Calculated properties

Y8AsP3Te4 (R-3m)
functional: r2SCAN+rVV10
colour CIELAB (L*): 58
colour CIELAB (a*): 0.00
colour CIELAB (b*): -4
colour CIELAB (C*): 4

yttrium iron germanide Y4Fe7Ge6 (Im-3m)
functional: r2SCAN
nearest neighbours (Fe–Ge): 2.53 Å
nearest neighbours (Y–Fe): 2.95 Å

LaMgNiSn2 (P4/nmm)
functional: r2SCAN
interband ε2 (3 eV): 14
interband ε2 (5 eV): 7.9

ThBi2 intermetallic (P4/nmm)
functional: r2SCAN+rVV10
unscreened plasma energy of free electrons: 4.61 eV
least unscreened plasma energy over polarisations: 2.98 eV
sunlight absorbed by an opaque piece: 47 %
daylight through a 10 nm film: 22 %
mean interband ε2 from 800 to 2500 nm: 20

LaInSeS (Pm)
functional: MACE-MPA-0 (machine-learned potential)
lowest optical phonon at the zone centre (negative if imaginary): 41.44 cm⁻¹

Sr2CuZn2 intermetallic (C2/m)
functional: r2SCAN
electrons per atom (filled shells, Cu 3d): 9.9
band centre from the Fermi level (filled shells, Cu 3d): -2.96 eV
electrons per atom (filled shells, Zn 3d): 10
band centre from the Fermi level (filled shells, Zn 3d): -7.39 eV

K2Ac2RhO7 (R-3c)
functional: r2SCAN
field gradient Vzz (Ac): -33.8 ×10²¹ V/m²
field gradient's asymmetry (Ac): 0.05

strontium nickel nitride Sr2NiN2 (I4/mmm)
functional: r2SCAN
energy above hull: 0.0 meV/atom
cohesive energy: 4.29 eV/atom
density: 4.79 g/cm³